Calculated properties

monoclinic Nb$_{2}$Se$_{3}$ (P2$_{1}$/m) by r2SCAN meta-GGA -> net magnetic moment 0.00 μB per atom